When NiAgIn₄ (P4/mmm) is calculated with PBEsol, the frequency of the lowest Γ-point optical mode (negative values denote imaginary frequencies) is 73.44 cm⁻¹.
When Rb2LuGaBr6 (R-3) is calculated with HSE06, the frequency of the lowest Γ-point optical mode (negative values denote imaginary frequencies) is 15.55 cm⁻¹.
We ran Tersoff (force field) on ordered Si₀.₅Ge₀.₅ (P-6m2) (sheared by +2.4% between the [0001] and [11-20] axes) and found that its frequency of the lowest Γ-point optical mode (negative values denote imaginary frequencies) is 84.19 cm⁻¹.
We ran HSE06 on Cs₂MoF₅ (P4/mmm) ((001) biaxial strain, ε∥ = +1.5%, ε⊥ = 0) (remark: not the ground state) and found that its frequency of the lowest Γ-point optical mode (negative values denote imaginary frequencies) is 33.39 cm⁻¹.
When Zn3SiS2F6 (P-3m1) is calculated with SevenNet-l3i5+D3(BJ) (machine-learned potential), the frequency of the lowest Γ-point optical mode (negative values denote imaginary frequencies) is -99.65 cm⁻¹.
When ordered AlP₀.₂₅As₀.₇₅ (R3m) (under 2 GPa) is calculated with r2SCAN, the frequency of the lowest Γ-point optical mode (negative values denote imaginary frequencies) is 64.22 cm⁻¹, the isotropic average of the lattice thermal conductivity tensor at 300 K is 64.26 W/m-K, the lattice thermal conductivity perpendicular to the c axis at 300 K is 71.89 W/m-K and the average lattice thermal conductivity of the isotopically pure crystal at 300 K is 64.26 W/m-K.
When Sn₂GeSe₆ (R-3) is calculated with rVV10, the frequency of the lowest Γ-point optical mode (negative values denote imaginary frequencies) is 51.93 cm⁻¹.
When NbIr₂ (I4/mmm) is calculated with BLYP, the frequency of the lowest Γ-point optical mode (negative values denote imaginary frequencies) is 30.44 cm⁻¹.
When Sn3S4Se2 (C2/m) (-4.5% uniaxial strain along [010], other dimensions held) is calculated with HSE06+D3(BJ), the frequency of the lowest Γ-point optical mode (negative values denote imaginary frequencies) is 49.91 cm⁻¹.
We ran WC on Zr₂TiAg (P4/mmm) and found that its frequency of the lowest Γ-point optical mode (negative values denote imaginary frequencies) is 105.3 cm⁻¹.
When KSbTe₂ (R3m) is calculated with PET-MAD-S 1.6 (machine-learned potential), the frequency of the lowest Γ-point optical mode (negative values denote imaginary frequencies) is 49.35 cm⁻¹.
We ran PBEsol on IrSb₂ (Fm-3m) and found that its frequency of the lowest Γ-point optical mode (negative values denote imaginary frequencies) is 143.6 cm⁻¹, its electron-phonon coupling parameter is 0.440 and its electron mean free path (EMFP) at 300 K is 9.902 nm.